Simulation summary

DFT-r2SCAN run on tetragonal NaAlGe (#129) finished: formation energy per atom = -0.27 eV/atom
DFT-HSE06 run on Tl2Cd(CO3)2 (R-3m) finished: calculated minimum direct energy gap = 4.81 eV, calculated electronic band gap Eg with SOC included = 4.42 eV, calculated SOC-corrected minimum direct gap = 4.67 eV
r2SCAN+rVV10 run on WZ InAs finished: net spin moment = 0.00 Bohr magnetons per atom
DFT-r2SCAN run on triclinic NaBi₃V₂O₁₀ (#1) finished: average Bader volume of Na = 8.8 Å3, average Bader volume of Bi = 19.1 Å3, average Bader volume of V = 7.6 Å3, average Bader volume of O = 15.9 Å3
HSEsol run on tetragonal Bi₂FeAlO₆ (#123) finished: net spin moment = 0.50 Bohr magnetons per atom
r2SCAN with HSE06 band edges run on orthorhombic Zn₇P₁₀ (#43), Zn vacancy, 16b site (0.11, 0.29, 0.67) (remark: further charges may be stable) finished: unpaired-electron count n_unp at a net charge of -1 = 1, unpaired-electron count n_unp at a net charge of -2 = 0.00
DFT-r2SCAN run on tetragonal Ni₂AuZn₄ (#139) (remark: elastically unstable) finished: elastic stiffness C11 = 133 GPa, elastic stiffness C12 = 147 GPa, elastic stiffness C13 = 113 GPa, elastic stiffness C33 = 165 GPa, elastic stiffness C44 = 68.3 GPa, elastic stiffness C66 = 81.5 GPa
DFT-r2SCAN run on monoclinic Pd₅ZnAl₆ (#10) finished: average Bader volume of Pd = 22.4 Å3, average Bader volume of Zn = 16.4 Å3, average Bader volume of Al = 7.1 Å3
r2SCAN+rVV10 with HSE06 band edges run on trigonal Nb₃TeI₇ (#156), Nb vacancy, Δμ from equilibrium with the host's decomposition products (remark: further charges may be stable) finished: charge-state -1 formation energy (EF at the VB maximum) = 3.24 eV, charge-state -2 formation energy (EF at the VB maximum) = 4.55 eV
DFT-r2SCAN run on tetragonal Nb₂Ru₃In (#123) finished: Fermi-level DOS projected onto Nb 4d orbitals (per eV per Nb atom) = 0.86, Fermi-level DOS projected onto Ru 4d orbitals (per eV per Ru atom) = 0.63, Fermi-level DOS projected onto In 5s orbitals (per eV per In atom) = 0.047, Fermi-level DOS projected onto In 5p orbitals (per eV per In atom) = 0.050
SevenNet-l3i5 (machine-learned potential) run on trigonal NbMoCo₈Al₂ (#156) finished: formation energy per atom = -0.18 eV/atom
DFT-r2SCAN run on LaHgSi (Cmcm) finished: reflectance dip wavelength = 400 nm, minimum reflectance of the dip = 43 %
DFT-r2SCAN run on cubic ZrCoRhAl (#216) (remark: metallic, and in good metals electrons carry most of the heat) finished: K/G = 2.11, longitudinal sound velocity vL = 6.03 km s⁻¹, transverse sound velocity = 3.25 km s⁻¹, mean sound velocity vm = 3.63 km s⁻¹, TD = 438 K, theoretical minimum κL = 1.1 W/(m·K)
DFT-r2SCAN run on triclinic Y₄Zr₃O₁₂ (#1) (remark: signs depend on the cell's orientation) finished: ionic contribution to the Pockels coefficient r11 = 1.55 pm/V, ionic contribution to the Pockels coefficient r13 = -1.19 pm/V, ionic contribution to the Pockels coefficient r53 = 1.14 pm/V, ionic contribution to the Pockels coefficient r12 = 0.91 pm/V, ionic contribution to the Pockels coefficient r22 = 0.88 pm/V, ionic contribution to the Pockels coefficient r23 = -0.92 pm/V
r2SCAN + spin-orbit coupling run on orthorhombic Ta₃S₂ (#39), holes (remark: The undoped crystal's own electrons and holes change the coefficient by 10 μV/K or more up to 10²⁰ per cm³ at 300 K, up to 10²⁰ at 600 K and up to 10²¹ at 900 K, and the second set's often at heavier doping and lower temperature too. Those values hang on the overlap, and on giving electrons and holes the same relaxation time. r2SCAN can close a real gap. HSE06 gives these bands no gap) finished: thermopower S with 1e+18 carriers/cm³ at 300 K = 5 uV/K, thermopower S with 1e+19 carriers/cm³ at 300 K = 10 uV/K, thermopower S with 1e+20 carriers/cm³ at 300 K = 50 uV/K, thermopower S with 1e+21 carriers/cm³ at 300 K = 29 uV/K
DFT-r2SCAN run on HgZnSe2 (Pmn21) finished: phonon-induced slope of Eg(T) at 300 K without thermal expansion = 0.22 meV/K, constant-volume zero-point band-gap renormalisation = -30 meV, constant-volume vibrational band-gap renormalisation at 300 K = 40 meV
DFT-r2SCAN run on monoclinic MnFeSi₅ (#11) finished: volume = 13.6 Å³ per atom
r2SCAN+rVV10 and r2SCAN run on monoclinic Ag₂CdGeTe₂Se₂ (#5) finished: elastic stiffness C11 = 51.9 GPa, elastic stiffness C12 = 35.0 GPa, elastic stiffness C13 = 32.1 GPa, elastic stiffness C22 = 54.7 GPa, elastic stiffness C23 = 41.6 GPa, elastic stiffness C33 = 67.0 GPa
DFT-r2SCAN run on tetragonal Fr₂ScF₅ (#123) finished: mh* (ab plane) = 7.7 m_e, c-axis hole mass mh,c = 5.4 m_e
r2SCAN+U run on Cu3CoF8 (P1) finished: me* at 3° from [11̄0] = 3.0 m_e, electron effective mass in a direction tilted 22 degrees from the a axis = 23 m_e
HSE06 + spin-orbit coupling run on monoclinic YP₇ (#14), negative charge carriers (e⁻) finished: thermopower S with 1e+18 carriers/cm³ at 600 K = -634 uV/K, thermopower S with 1e+19 carriers/cm³ at 600 K = -436 uV/K, thermopower S with 1e+20 carriers/cm³ at 600 K = -241 uV/K, thermopower S with 1e+21 carriers/cm³ at 600 K = -73 uV/K
WC run on hexagonal MgAl₂B₆ (#191) finished: calculated energy band gap = 0.00 eV
DFT-r2SCAN run on Hf3PtN (Cmcm) finished: calculated energy band gap = 0.00 eV
DFT-r2SCAN run on Mg₂Ni₃Si Laves phase finished: formation energy per atom = -0.44 eV/atom